DFT results

- MoRh$_{4}$Pt$_{4}$ in I4/mmm: r2SCAN cell volume V (18 atoms) 261.5 Å³, volume per atom 14.53 Å³